DFT results

formula; space group; functional; result
In3GaAl2N6; Cm; DFT-PBEsol; unit-cell volume (48 atoms) 620.2 Å³
hexagonal close-packed zirconium; -; DFT-PBEsol; "unit-cell volume 44.91 Å³; number of atoms in the cell 2; volume per atom 22.46 Å³"
B2 AuCd; -; DFT-PBEsol; unit-cell volume (Z = 1) 36.68 Å³
CuNTi2Zr; P4/mmm; DFT-PBEsol; "unit-cell volume 71.63 Å³; number of formula units Z 1"
PdSb2 (palladium diantimonide); Pa-3; DFT-PBE; "unit-cell volume 282.3 Å³; number of formula units Z 4; volume per atom 23.52 Å³"
BK2LiO3; C2; DFT-HSE06; "unit-cell volume 383.9 Å³; number of atoms in the cell 28"
BaPb3S4; Pm-3m; r2SCAN+rVV10; unit-cell volume (8 atoms) 222.8 Å³
AlCuSSe; I212121; MACE-MPA-0 (machine-learned potential); "unit-cell volume 327.6 Å³; number of formula units Z 4"